crystal  method  remark  result
zircon-type TbPO4 (110)/tetragonal SnF4 (001) heterostructure  r2SCAN+rVV10 with HSE06 band edges  4f levels left out  hole barrier from TbPO4 into SnF4 2.03 eV; electron barrier from SnF4 into TbPO4 4.39 eV
tetragonal AgTaF6 (001)/cubic PbTe (100) heterostructure  r2SCAN+rVV10 with HSE06 band edges  -  hole barrier from AgTaF6 into PbTe -2.98 eV; electron barrier from PbTe into AgTaF6 1.84 eV